Crystal & Space group & Theory & Result \\
\hline
Cr₂Te₃ & R3̄ & PBE+D2 & volume of the unit cell (hexagonal axes, Z = 6) 742.8 Å³ \\
Pb₂TiSnO₆ & P4/mmm & MACE-MPA-0 (machine-learned potential) & unit cell volume (Z = 1) 132.4 Å³; volume per atom 13.24 Å³ \\